Computed values

HSE gives Hf4PdCu (space group P4/mmm) (remark: without LO-TO splitting) a top zone-centre optical mode of 171 cm-1. r2SCAN+rVV10 gives C₁₂H₁₉N₃O₄ (space group Pc, monoclinic) a VB1–VB2 splitting of 0.00 eV. CCSD(T) on pairs of molecules (with Hartree-Fock, MP2 and D4 for the rest) gives phosphoric acid (space group R3, rhombohedral) a CCSD(T) lattice energy of 135 kJ/mol. GGA-PBEsol predicts that β-berlinite (aluminum phosphate) (-1% biaxial strain in the (0001) plane) has a total energy per atom referenced to zero strain of 1.110 meV/atom and an avg. in-plane stress (+ = tension) of -1.137 GPa. r2SCAN+U+rVV10 predicts that CdMnH₂Cl₈ (space group C2/m, monoclinic) has a calculated band gap E_g of 0.9 eV. r2SCAN with spin–orbit coupling predicts that Sr₅Mn₅O₁₃ (space group P4/m, tetragonal) has a magnetocrystalline anisotropy constant of -0.68 MJ/m³ and a MCA energy of -0.24 meV per magnetic atom. r²SCAN gives the (110) surface of RhPt5Pd4 (space group P4/mmm) (7.8 Å film) an electron work function of 5.3 eV. Experiment gives VO2 (P21/c) a density of 4.65 g/cm³ (specific gravity). r2SCAN+U predicts that vanadium dioxide (space group C2/m, monoclinic) has a calculated density of 4.05 g/cm³. HSE gives the Mg_Ga-N_As complex in gallium arsenide a pair binding energy for E_F at the VBM (positive = bound) of 0.85 eV, a pair binding energy for E_F at midgap (positive = bound) of 0.85 eV, a pair binding energy for E_F at the CBM (positive = bound) of 0.85 eV and a pair binding energy for neutral defects (positive = bound) of 0.85 eV. r²SCAN gives Y₄Hf₃O₁₂ (space group P1̄, triclinic) a stiffness matrix element C24 of 8.6 GPa, a stiffness matrix element C25 of -8.7 GPa, a stiffness matrix element C26 of -1.1 GPa, a stiffness matrix element C34 of 3.1 GPa, a stiffness matrix element C35 of 23.2 GPa and a stiffness matrix element C36 of -13.6 GPa. r2SCAN+rVV10 predicts that Ca₂RhAl (space group R3m, rhombohedral) has a Rh–Al nearest-neighbor distance of 2.41 Å, a Ca–Al nearest-neighbor distance of 3.14 Å and a Ca–Rh nearest-neighbor distance of 3.14 Å. r2SCAN with HSE06 band edges gives the point defect F_O in barium sulfate (space group Pnma, orthorhombic) (site 4c at 0.19 0.25 0.55, in the growth that favours it most) a ΔH_f (E_F = E_VBM + E_g/2) of 0.46 eV. r2SCAN shifted to the HSE06 gap with spin–orbit coupling predicts that Cs₂ThW₃O₁₂ (space group R3̄m, rhombohedral) has a direct-transition absorption onset at α = 1 × 10⁴ cm⁻¹ of 3.92 eV, a calculated absorption edge offset above E_g of 0.73 eV, a direct-transition absorption onset at α = 10 × 10⁴ cm⁻¹ of 4.44 eV, a direct-transition absorption coefficient α(589 nm) of 0.00 per μm and a maximum theoretical PV efficiency for a 0.5-micrometer-thick absorber (direct absorption only) of 0.3 %. r2SCAN-L predicts that Na₄Y₂ScInS₈ (space group C2/m, monoclinic) (on the lattice of Na4Y2ScInSe8) has a calculated band gap E_g of 1.4 eV. r²SCAN predicts that tetrapalladium sulfide (space group P4̄2₁c, tetragonal) has a vibrational free energy at 50 K of 27 meV/atom, a vibrational free energy at 100 K of 22 meV/atom, a vibrational free energy at 200 K of 0.0 meV/atom, a vibrational free energy at 298 K of -33 meV/atom, a vibrational free energy at 600 K of -178 meV/atom and a vibrational free energy at 1000 K of -429 meV/atom. r²SCAN gives Mg₂IrO₄ (space group C222₁, orthorhombic) a shear modulus of elasticity of 62 GPa and a Young's modulus E of 166 GPa. r²SCAN gives Li₂PmSmSe₄ (space group P2/m, monoclinic) an electron effective mass along a direction 6° from [001] of 0.42 m_0, a m_e*[010] of 0.43 m_0 and an electron effective mass at 6° from the normal to the bc plane of 0.52 m_0. r²SCAN gives Sn₄OF₆ (space group P2₁2₁2₁, orthorhombic) (remark: signs depend on the cell's orientation) a piezoelectric constant e14 of -0.08 C/m2, a piezoelectric constant e25 of -0.06 C/m2 and a piezoelectric constant e36 of -0.24 C/m2. r2SCAN+rVV10 gives the fluorite-structured ThO₂(111)–Bi(0001) interface an interfacial spacing d of 2.89 Å. r²SCAN predicts that Cd3PuO6 (space group R-3) has a convex hull distance ΔE_hull of 23 meV/atom, an E_coh of 4.16 eV/atom, a calculated density of 7.76 g/cm³ and a DFT+SOC formation energy of -1.858 eV/atom. r²SCAN gives SrPdPt₂O₆ (space group Cmmm, orthorhombic) a dimensionless Fröhlich coupling strength for electrons of 1.08, a polaron binding energy for electrons of 41 meV, an electron-polaron mass m_pol of 3.5 m_0 and an average energy of the polar longitudinal-optic modes of 38 meV. r2SCAN+rVV10 gives La5YP6 (space group C2/m) a shear modulus of elasticity of 50.1 GPa, a Young's modulus E of 124 GPa, a Poisson ratio of 0.24, a calculated density of 4.99 g/cm³, a bulk modulus B of 79.6 GPa and an A_U of 0.60. r²SCAN predicts that Ti₄C₂PS (space group P6̄m2, hexagonal) has a ΔE_f of -1.3 eV/atom. r²SCAN gives GeIr₂O₅ (space group P1, triclinic) (remark: the magnetic order is undecided) a net magnetic moment μ of 0.0 μ_B/atom. HSE predicts that the point defect Mg_Ga in BiIn₂GaS₆ (space group P2₁/m, monoclinic) has a (+/-) transition level above the valence band of 0.57 eV and a (+/-) transition level below the conduction band of 2.15 eV. HSE06 with spin–orbit coupling gives the Ge–Ga₀.₁₂₅Al₀.₈₇₅As heterointerface on a (110) GaAs substrate (remark: this method failed a lab check: barrier for electrons) a conduction band lineup (Ga0.125Al0.875As measured from Ge) of 0.081 eV. r²SCAN predicts that BaRh (space group Cmcm) has a Drude plasma frequency of 2.97 eV, an RMS Fermi velocity of 4.15 ×10⁵ m/s, a ρλ of 26.0 ×10⁻¹⁶ Ω m², a minimum plasma frequency of 2.01 eV, a max. plasma freq. of 4.17 eV and a ρλ along the most favorable axis of 14.8 ×10⁻¹⁶ Ω m². r²SCAN gives β-PbO2 (space group P42/mnm) (at 600 K) a median free path of the heat carriers of 12 nm, a median group speed of heat-conducting phonon modes of 2.6 km s⁻¹ and a median relaxation time of heat-carrying phonons of 5.0 ps. r2SCAN+U predicts that Ba₂YCoO₅ (space group P2₁/c, monoclinic) has an electron effective mass m* of 22.00 m_0. HSE gives P on C's site next to S on C's site in C (space group Fd-3m) a (2+/+) double donor level above the valence band of 2.18 eV, a (2+/+) double donor level below the conduction band of 3.12 eV, a (+/-) transition level above the valence band of 3.85 eV, a (+/-) transition level below the conduction band of 1.45 eV, a (-/2-) double acceptor level above the valence band of 5.19 eV and a (-/2-) double acceptor level below the conduction band of 0.11 eV. PBEsol+SOC gives EuMg5Ga2 (space group Immm) an electronic density of states near the Fermi level (within about 0.2 eV) of 0.840 states/eV per atom, a largest local spin magnetic moment μ_spin of 6.507 Bohr magnetons and a maximum absolute local orbital moment of 0.366 Bohr magnetons. r²SCAN predicts that Sc₇Ni₂S₂ (space group Imm2, orthorhombic) has a Sc–Ni nearest-neighbor distance of 2.54 Å and a Sc–S nearest-neighbor distance of 2.68 Å.